Computed values

HSE06 gives rhombohedral YCuZnAl [R3m] a volume of the conventional unit cell (hexagonal axes, Z = 3) of 228.0 Å³ and a volume per atom of 19.00 Å³.